First-principles data

Zr₃SnN₂ in No. 194 was studied in DFT (r2SCAN), where its per-atom electron population of the occupied N(2p) states equals 4.1 and its band center ε_2p − EF of occupied N states equals -5.27 eV. Within r2SCAN+rVV10, C₁₆H₁₀F₄O₂S₂ in No. 15 is found to have a per-atom electron population of the occupied C(2p) states of 2.6, a centre of gravity of the occupied C 2p states with respect to the top of the valence band of -5.13 eV, a per-atom electron population of the occupied H(1s) states of 0.7, a centre of gravity of the occupied H 1s states with respect to the top of the valence band of -5.42 eV, a per-atom electron population of the occupied O(2p) states of 4.6 and a centre of gravity of the occupied O 2p states with respect to the top of the valence band of -3.28 eV. As₃Se₄ in No. 12 was studied in r2SCAN+rVV10, where its per-atom electron population of the occupied As(4s) states equals 1.9, its band center ε_4s − EF of occupied As states equals -10.99 eV, its per-atom electron population of the occupied As(4p) states equals 2.8, its per-atom electron population of the occupied Se(4p) states equals 4.2 and its band center ε_4p − EF of occupied Se states equals -3.76 eV. Within r2SCAN+rVV10, CsHoS₂ in No. 166 is found to have a per-atom electron population of the occupied Cs(5p) states of 5.9, a centre of gravity of the occupied Cs 5p states with respect to the top of the valence band of -8.04 eV, a per-atom electron population of the occupied Ho(5d) states of 1.8, a per-atom electron population of the occupied S(3p) states of 4.9 and a centre of gravity of the occupied S 3p states with respect to the top of the valence band of -1.43 eV. Within r2SCAN+U, CaLa₂MoO₆ in No. 14 is found to have a per-atom electron population of the occupied O(2p) states of 4.9 and a centre of gravity of the occupied O 2p states with respect to the top of the valence band of -3.31 eV. KTlHgF₆ in No. 149 was studied in DFT (r2SCAN), where its per-atom electron population of the occupied K(3p) states equals 6.0, its centre of gravity of the occupied K 3p states with respect to the top of the valence band equals -9.68 eV, its per-atom electron population of the occupied Tl(6s) states equals 0.6, its centre of gravity of the occupied Tl 6s states with respect to the top of the valence band equals -4.91 eV, its per-atom electron population of the occupied Tl(6p) states equals 0.5 and its centre of gravity of the occupied Tl 6p states with respect to the top of the valence band equals -2.70 eV. Rb₇DyFe₆O₂(PO₄)₈ in No. 2 was studied in r2SCAN+U, where its per-atom electron population of the occupied Rb(4p) states equals 6.0, its centre of gravity of the occupied Rb 4p states with respect to the top of the valence band equals -9.29 eV, its per-atom electron population of the occupied Dy(5d) states equals 1.2, its centre of gravity of the occupied Dy 5d states with respect to the top of the valence band equals -3.84 eV, its per-atom electron population of the occupied Fe(3d) states equals 5.6 and its centre of gravity of the occupied Fe 3d states with respect to the top of the valence band equals -5.62 eV. NaTl₂GaF₆ in No. 225 was studied in DFT (r2SCAN), where its per-atom electron population of the occupied Ga(4p) states equals 0.6, its centre of gravity of the occupied Ga 4p states with respect to the top of the valence band equals -4.18 eV, its per-atom electron population of the occupied F(2p) states equals 5.6 and its centre of gravity of the occupied F 2p states with respect to the top of the valence band equals -2.64 eV. Within r2SCAN+rVV10, CsMo₃Te₃ in No. 176 is found to have a per-atom electron population of the occupied Te(5p) states of 4.5 and a band center ε_5p − EF of occupied Te states of -3.48 eV. Within DFT (r2SCAN), HfNi₅ in No. 191 is found to have a per-atom electron population of the occupied Hf(5d) states of 3.0, a band center ε_5d − EF of occupied Hf states of -3.00 eV, a per-atom electron population of the occupied Ni(3d) states of 8.8 and a band center ε_3d − EF of occupied Ni states of -2.23 eV. ScAgSn₂ in No. 123 was studied in DFT (r2SCAN), where its per-atom electron population of the occupied Sn(5p) states equals 2.9 and its band center ε_5p − EF of occupied Sn states equals -3.32 eV. C₉H₁₂N₂O₇S in No. 2 was studied in r2SCAN+rVV10, where its per-atom electron population of the occupied C(2p) states equals 2.6, its centre of gravity of the occupied C 2p states with respect to the top of the valence band equals -5.19 eV, its per-atom electron population of the occupied H(1s) states equals 0.5, its centre of gravity of the occupied H 1s states with respect to the top of the valence band equals -6.68 eV, its per-atom electron population of the occupied O(2p) states equals 4.8 and its centre of gravity of the occupied O 2p states with respect to the top of the valence band equals -3.73 eV.